Calculated properties

Li$_4$CaN$_2$ [No. 141] by PET-OMAD-S (machine-learned potential) => lowest zone-center optical phonon frequency (negative if imaginary) 99.36 cm⁻¹, mean phonon thermal conductivity κ$_{ph}$ at a temperature of 300 K 6.037 W/(m·K), in-plane (⊥ c) lattice thermal conductivity at 300 K 7.422 W/(m·K), κ$_{ph}$ ∥ c at 300 K 3.266 W/(m·K), average lattice thermal conductivity of the isotopically pure crystal at 300 K 6.173 W/(m·K)